r2SCAN and r2SCAN+rVV10 predicts that CaLaAsTe in R3m has a largest Pockels coefficient of 1.74 pm/V, a largest n3r of 43.4 pm/V and a largest n3r over the permittivity along the field of 2.62 pm/V.